[r2SCAN+rVV10] Cs2Se3(110) [Cmc21]/Na2PtO2(011) [Immm] junction: work of separation = 0.38 J/m², shortest distance across = 2.79 Å, interface dipole = 0.61 eV
[r²SCAN] Ba2OsH6 (space group Fm-3m): mean electron mass = 1.20 m_e
[r²SCAN] RuRhPt2 (space group #160): colour CIELAB (L*) = 91, colour CIELAB (a*) = 0.00, colour CIELAB (b*) = 3, colour CIELAB (C*) = 3
[r²SCAN] RbTiCdAs2 (space group #57) (remark: the magnetic order is undecided): net moment = 0.06 μB/atom
[r2SCAN+U] Ba2CuZnO4 (space group #123): net moment = 0.00 μB/atom
[r2SCAN with spin–orbit coupling] Ta4Co5As5 (space group #82), electron transport (remark: The undoped crystal's own electrons and holes change the coefficient by 10 μV/K or more up to 10¹⁸ per cm³ at 900 K, and the second set's often at heavier doping and lower temperature too. Those values hang on the gap, and on giving electrons and holes the same relaxation time. r2SCAN usually makes a gap too narrow. HSE06 gives these bands a gap of 1.81 eV): highest power factor over relaxation time (300 K) = 23 ×10¹⁰ W/(m K² s), highest power factor over relaxation time (600 K) = 50 ×10¹⁰ W/(m K² s), highest power factor over relaxation time (900 K) = 67 ×10¹⁰ W/(m K² s)
[r²SCAN] SrZr(PO4)2 (space group #2), self-trapped electron polaron: trapping energy = 0.94 eV, level below conduction band = 2.04 eV, distortion energy = 1.10 eV, hopping barrier = 0.36 eV
[r²SCAN] rocksalt ZrN, (100) facet, terminated by ZrN over ZrN: work function = 2.10 eV; vs lab value: ZrN (Fm-3m): work function = 3.9 eV
[DD-r2SCANH] Al3O3(PO4) (space group #160): excess of the least direct gap over the band gap by DD-r2SCANH = 0.07 eV
[PBEsol] SmCu2Ge2 (space group I4/mmm) (remark: not the ground state): calculated band gap = 0.00 eV
[r²SCAN] Bi6Cr2O15 (space group #37): hole mass (along a) = 7.0 m_e, hole mass (along c) = 14 m_e, hole mass (along b) = 29 m_e
[r²SCAN] Ti3PS3 (space group #214): energy of formation = -1.50 eV/atom
[r2SCAN+rVV10] Ba2SrBi2 (space group Ibam): elastic constant (C44) = 10.9 GPa, elastic constant (C55) = 12.9 GPa, elastic constant (C66) = 7.8 GPa
[r²SCAN] Y2MgCu2 (space group Cmmm): mean Bader charge (Y) = 1.45 e, mean Bader charge (Mg) = 0.26 e, mean Bader charge (Cu) = -1.58 e
[r²SCAN] LaPd (space group #221): energy of formation = -0.77 eV/atom; vs lab value: LaPd (Cmcm): formation enthalpy = -150 kJ/mol (298 K, high temperature calorimetry)
[r2SCAN with HSE06 band edges] tetragonal scheelite BiVO4 (space group #88), substitutional Cr impurity at the vanadium site (Cr_V): transition level above valence band (0/-1) = 2.02 eV, transition level below conduction band (0/-1) = 1.27 eV
[r²SCAN] Ba2Ag4GaSn3 (space group #115): field gradient Vzz (Ba) = 3.12 ×10²¹ V/m², field gradient's asymmetry (Ba) = 0.18, quadrupole coupling size (Ba) = 17.8 MHz, highest NQR line (Ba) = 8.96 MHz, field gradient Vzz (Ga) = -4.20 ×10²¹ V/m², field gradient's asymmetry (Ga) = 0.00
[MGGAC] Nb2Co7 (space group #12): net moment = 1.09 μB/atom
[GAM] CsCo2P2 (space group I4/mmm), +1.6% uniaxial strain along [001]: density of states within about 0.2 eV of the Fermi level = 0.641 states/eV per atom, energy relative to the unstrained cell = 0.826 meV/atom, uniaxial stress, positive in tension = 1.038 GPa
[r²SCAN] YMg2Si2 (space group #123): mean Bader basin volume (Y) = 17.4 Å³, mean Bader basin volume (Mg) = 7.5 Å³, mean Bader basin volume (Si) = 34.2 Å³
[r²SCAN] CsLuAu2Sb2 (space group P-3m1): volume = 30.1 Å³/atom
[r2SCAN+U] Sr3BiMn2Ti2O12 (space group #12): volume = 11.7 Å³/atom
[r²SCAN] TiTaCrIr (space group #216): nearest neighbours (Ta–Cr) = 2.68 Å, nearest neighbours (Ti–Cr) = 2.68 Å, nearest neighbours (Ti–Ir) = 2.68 Å
[HSE06] Cs3InPu2Br9 (space group #12): calculated band gap = 0.00 eV
[r²SCAN] Sn2Si2Ge (space group #160), -1.6% strain applied along the [0001] axis: volume = 26.0 Å³/atom
[r2SCAN+SOC] Sc2Al3N5 (space group #44): volume = 11.9 Å³/atom
[r²SCAN] TaW2Mo (space group Imm2) (remark: doubtful: differences from other cells or methods may come from unequal k-meshes, smearings or other settings): lowest optical phonon at the zone centre (negative if imaginary) = 150.9 cm⁻¹
[r²SCAN] V2GaGe2 (space group #64): largest spin moment within a sphere = 0.59 μB
[r²SCAN] Ca3Ac2PuN6 (space group #12): energy above hull = 74 meV/atom, cohesive energy = 4.97 eV/atom, density = 7.23 g/cm³, formation energy with spin-orbit coupling = -1.238 eV/atom
[r²SCAN] BaPtAuSn2 (space group #129): field gradient Vzz (Ba) = 2.71 ×10²¹ V/m², field gradient's asymmetry (Ba) = 0.00, quadrupole coupling size (Ba) = 15.5 MHz, highest NQR line (Ba) = 7.73 MHz
[r²SCAN] MgS (space group R3m) (remark: signs depend on the cell's orientation): Pockels coefficient (r33) = 1.13 pm/V, Pockels coefficient (r13) = -0.28 pm/V, Pockels coefficient (r51) = -0.22 pm/V, Pockels coefficient (r22) = 0.08 pm/V
[HSE06] Li3LuP2 (space group #164): calculated band gap = 0.79 eV